Calculated properties

Crystal & Symmetry & Theory & Remark & Result \\
\hline
Na15Ba12WAs16 & P1 & r2SCAN+rVV10 & - & conventional cell volume (44 atoms) 1251 Å³ \\
rhombohedral BaSr$_{2}$Mn$_{2}$O$_{8}$ & #160 & r2SCAN & - & conventional cell volume (hexagonal axes, 39 atoms) 562.9 Å³ \\
hexagonal Th$_{4}$Pa$_{3}$Ru$_{3}$ & #186 & LDA & - & conventional cell volume (Z = 2) 475.4 Å³ \\
trigonal SrGeV$_{2}$O$_{8}$ & #147 & PBEsol & - & conventional cell volume (Z = 1) 164.9 Å³ \\
rhombohedral YTiN$_{2}$ & #166 & r2SCAN+D3(BJ)-ATM & - & conventional cell volume (hexagonal axes, Z = 3) 139.7 Å³ \\
orthorhombic Y$_{3}$Ni$_{2}$Si$_{2}$ & #71 & r2SCAN & - & conventional cell volume (Z = 2) 281.7 Å³ \\
orthorhombic Hf$_{2}$N$_{2}$Se & #71 & PBEsol & - & conventional cell volume 170.9 Å³; number of atoms in the cell 10 \\
Co2AuAl4 & Imm2 & HSE06 & - & conventional cell volume 189.5 Å³; number of formula units Z 2; volume per atom 13.53 Å³ \\
MgZn2O3 & Cmc21 & HSE06 & - & conventional cell volume (Z = 4) 285.4 Å³; volume per atom 11.89 Å³ \\
cubic Co$_{4}$Al$_{3}$Fe & #229 & EAM (force field) & - & conventional cell volume 200.3 Å³; number of atoms in the cell 16 \\
tetragonal ScTcSn$_{4}$ & #140 & r2SCAN & - & conventional cell volume 533.0 Å³; number of atoms in the cell 24 \\
hexagonal MgHf$_{2}$Al$_{3}$ & #194 & r2SCAN & - & conventional cell volume 215.5 Å³; number of formula units Z 2 \\
orthorhombic In$_{2}$GaAlN$_{4}$ & #25 & PBE & - & conventional cell volume (8 atoms) 104.3 Å³ \\
monoclinic ScHf$_{3}$Te$_{8}$ & #12 & r2SCAN+D3(BJ) & - & conventional cell volume 752.1 Å³; number of atoms in the cell 24; volume per atom 31.34 Å³ \\
BaSrCuAs2 & Cmc21 & PET-MAD-S 1.6 (machine-learned potential) & doubtful: it relaxed to a cell whose proportions differ from the given one's by over 8% & conventional cell volume (Z = 4) 581.5 Å³ \\
Pd8SiSe15O40 & P1 & HSE06+D3 & - & conventional cell volume (Z = 1) 910.7 Å³ \\